Simulation summary

| Compound | Method | Remark | Clamped-ion interfacial 1/C [m²/F] | ΔEOT (frozen ions) [Å] |
|---|---|---|---|---|
| X1-La2SiO5(010) deposited on cubic TaC(100) | r2SCAN+rVV10 | an idealized interface; this method failed its lab check | 1.9 | 0.7 |